According to DFT (r2SCAN), GdGaGe2O7 in P21/c has an energy above the convex hull of 2 meV atom⁻¹, an E_coh of 5.50 eV per atom and a density ρ of 6.02 g/cc.

According to hybrid DFT (HSE06), SrCu2SiSe4 in I-42m (with the lattice vectors of CaCu2SiSe4) has a calculated direct gap Eg,dir of 2.578 eV.

According to DFT (r2SCAN), TaNi3 in Pmmn has an average Bader volume of Ta of 12.5 Å^3 and an average Bader volume of Ni of 11.8 Å^3.

At the DFT (r2SCAN) level, Fe substituting for Ni in Y2Ni2Ga in Immm (1 in 12) (remark: doubtful) shows a net μ_spin per cell of 2.704 Bohr magnetons.

At the DFT (r2SCAN) level, beta-Ti3Au shows a Poisson's ratio (Voigt–Reuss–Hill average) of 0.280, an isotropic aggregate VP of 5.423 km s⁻¹, a transverse acoustic velocity vT in polycrystalline form of 2.999 km s⁻¹ and a θD^el of 391.0 K.

At the DFT (r2SCAN) level, RbPtO6I in P312 (+1.6% biaxial strain parallel to (11-20)) (remark: without LO-TO splitting) shows an ω_max(Γ) of 661 1/cm.

According to mBEEF, the (1 1 0) facet of TaIr in I41/amd (thickness t = 9.6 Å) has a calculated energy gap of 0.00 eV.

According to r²SCAN+rVV10 shifted to the HSE06 gap, Rb2CuCl5 in I4mm has an ordinary refractive index at 589 nm of 1.32 and a refractive index nc at 589 nm of 0.98.

According to DFT (r2SCAN), Ti2AlSi3 in Amm2 has an elastic stiffness constant C44 of 114 GPa, an elastic stiffness constant C55 of 112 GPa and an elastic stiffness constant C66 of 154 GPa.

At the r²SCAN shifted to the HSE06 gap level, Tc2O3F2 in P-1 shows a calculated E_onset − Eg of 0.24 eV, a photon energy hν at the 10 per micron onset of direct absorption of 2.46 eV, a direct-transition absorption coefficient α(589 nm) of 0.00 per μm and an ideal solar cell efficiency η (thickness L = 0.5 μm, direct absorption) of 13.0 %.

At the hybrid DFT (HSE06) level, a neutral Li interstitial in Zn5Se4Te in Imm2 (30-atom cell, from the pure elements) (remark: doubtful: it includes the strain energy of another functional's geometry) shows an E_f of 1.04 eV.

At the DFT (r2SCAN) level, Ta2NbPt3 in Pmma shows an ε′(633 nm) of -4.8 and an imaginary permittivity ε″ at 633 nm of 31.

At the DFT (r2SCAN) level, the (1 0 -2) facet of monoclinic lanthanum oxyorthosilicate (top layer O, then O and O, from the bulk band edges) shows a VBM depth below vacuum of 6.65 eV.

According to r²SCAN+rVV10, AcSiS3 in P21/c has an electron effective mass in a direction tilted 17 degrees from the a axis of 1.7 m_e, an electron effective mass along the b axis of 1.8 m_e and an electron m* at 17° relative to the a–b plane normal of 3.2 m_e.

At the PBE0@PBE level, α-boron oxide in P3121 shows a calculated direct gap Eg,dir of 9.548 eV.

According to r²SCAN+U, MnHfSb2O8 in Cmmm has a spacing between the uppermost valence band and the next one of like spin of 0.12 eV.

At the r²SCAN+U level, LaCr(PO4)2 in P-3 shows a valence band edge splitting ΔEv between spin channels of 0.84 eV and an energy separation between the spin-up and spin-down conduction band minima of 0.31 eV.

At the DFT (r2SCAN) level, MgSnP2 in I-42d (remark: signs depend on the cell's orientation) shows a second harmonic generation (SHG) coefficient d14 of 56.7 pm/V.

At the DFT (r2SCAN) level, ZrAuZn4 in P6/mmm shows an elastic stiffness constant C11 of 206 GPa, an elastic stiffness constant C12 of 74.2 GPa, an elastic stiffness constant C13 of 77.1 GPa, an elastic stiffness constant C33 of 186 GPa and an elastic stiffness constant C44 of 29.9 GPa.

According to DFT (r2SCAN), CaPdPt2Si2 in P-3m1 has a bulk modulus B0 of 117 GPa.

According to PET-MAD-S 1.6 (machine-learned potential), CaGeTeSe in P2/m has a formation energy from the elements of -1.01 eV per atom.

According to DFT (r2SCAN), BiCu2S3 in Fdd2 has a centre of gravity of the occupied S 3p states with respect to the Fermi energy of -3.46 eV.

At the WC level, ZnAu2Ga in P63/mmc shows a near-Fermi-level density of states (DOS, window half-width ≈ 0.2 eV) of 0.192 states/eV per atom.

At the r²SCAN+U level, CaAcMo2O8 in I-4 shows an energy above the convex hull of 29 meV atom⁻¹, a density ρ of 5.74 g/cc and a ΔEf with SOC of -2.734 eV per atom.

According to DFT (r2SCAN), Sb on the shared Ge/Si sublattice at the interface of C49-TiSi2(010) with Si0.5Ge0.5(001) (1.62 × 10¹⁴ atoms per square centimeter) (remark: a lone dopant may differ; an idealized interface; this method failed its lab check) has an E(X_Si, bulk C49-TiSi2) − E(main interface site) of 1.88 eV.

According to DFT (r2SCAN), CaAuZn2Si in I4mm has a Ca 3d contribution to N(EF) in states per eV per Ca atom of 0.32, an Au 5d contribution to N(EF) in states per eV per Au atom of 0.060, a Zn 3d contribution to N(EF) in states per eV per Zn atom of 0.008 and a Si 3p contribution to N(EF) in states per eV per Si atom of 0.30.

At the DFT (r2SCAN) level, Ti2Co3Ge in P63/mmc shows an imaginary part of the dielectric constant due to interband transitions at 3 eV of 18 and an imaginary part of the dielectric constant due to interband transitions at 5 eV of 8.3.

According to r²SCAN+rVV10 shifted to the HSE06 gap, C5H5N9O6 in P-1 has a long-wavelength refractive index of 1.84, a high-frequency dielectric constant of 3.39, a n at 589 nm of 1.92, a Δn(λ → ∞) of 0.431, an optical birefringence at 589 nm of 0.491 and an Abbe value of 13.

According to r²SCAN+rVV10, C28H20N6 in P-1 has an energy above the convex hull of 272 meV atom⁻¹, an E_coh of 5.30 eV per atom and a density ρ of 1.36 g/cc.

At the DFT (r2SCAN) level, the (01-15) surface of Zr3B4N in R-3m shows an E_surf of 2.68 J m⁻².

According to PBEsol+DMFT, In2MnZnF6 in Fm-3m has a largest paramagnetic-state d-shell local moment at long times of 4.912 Bohr magnetons and a max. d-shell μ_inst of 4.921 Bohr magnetons.

At the r²SCAN+SOC level, ZnVAsO6 in P-31c shows an a-axis electrical conductivity per relaxation time σ/τ of the undoped material at 900 K of 0.00085 ×10¹⁸ per Ω m s and an intrinsic c-axis conductivity normalised by the relaxation time τ at 900 K of 0.00040 ×10¹⁸ per Ω m s.